Computed values

formula & symmetry & system & functional & remark & result \\
\hline
rhombohedral Ti$_{2}$PSe$_{2}$ & R$\bar{3}$m & - & r2SCAN+rVV10 & - & mass density 4.94 g/cm3; signed distance to the hull of all other phases (positive above) 14 meV atom⁻¹; atomisation energy per atom 5.06 eV per atom; density of states at the Fermi level 0.40 per eV per atom \\
K3Mg2BiO6 & C2/m & - & PBEsol & without LO-TO splitting & highest phonon wavenumber at q = 0 (without LO–TO splitting) 529 cm⁻¹ \\
monoclinic KHf$_{2}$PbO$_{6}$ & C2/c & - & mBEEF & - & density of states N(E) averaged over approximately E$_{F}$ ± 0.4 eV 0.213 states/eV per atom \\
arsenopyrite-type RuSbTe & - & N substitutional on Te (NTe) & r2SCAN with HSE06 band edges & - & transition level (+3/+1) above E$_{v}$ 0.38 eV; transition level (+3/+1) below E$_{c}$ 0.69 eV \\